PBEsol run on rocksalt caesium fluoride finished: volume of the conventional unit cell (Z = 4) = 210.2 Å³
PBEsol run on HfPtSn2S8 (C2/m) finished: volume of the conventional unit cell (Z = 2) = 531.8 Å³
PET-OMat-S+D3(BJ) (machine-learned potential) run on ZnTiSb₂ (R3m) finished: unit cell volume (hexagonal axes) = 287.6 Å³, number of atoms in the cell = 12
PBEsol run on LaCoNiGa₅ (Imm2) finished: unit-cell volume = 263.6 Å³, number of atoms in the cell = 16
r2SCAN run on B2 HfRu finished: volume of the conventional unit cell (2 atoms) = 33.58 Å³
PET-OMat-S (machine-learned potential) run on Os₂B₃ (P6₃/mmc) finished: cell volume (Z = 2) = 97.46 Å³
PET-OMat-S (machine-learned potential) run on MnGaP₂O₈ (C2) finished: cell volume = 357.3 Å³, number of atoms in the cell = 24
r²SCAN0 run on barite-type barium chromate(VI) finished: unit cell volume = 364.8 Å³, number of atoms in the cell = 24
PET-MAD-S 1.6+D3(BJ) (machine-learned potential) run on half-Heusler TiPdSn (F4̄3m) finished: conventional cell volume (Z = 4) = 231.6 Å³, volume per atom = 19.30 Å³
CHGNet 0.3.0 (machine-learned potential) run on Ta₂MoO₈ (Cmm2) finished: unit cell volume (22 atoms) = 314.6 Å³, volume per atom = 14.30 Å³
MACE-MPA-0 (machine-learned potential) run on Cu10AlPt (P-62m) finished: unit cell volume = 150.0 Å³, number of atoms in the cell = 12
r2SCAN run on SrNaN (Cmcm) finished: cell volume V (12 atoms) = 214.3 Å³, volume per atom = 17.86 Å³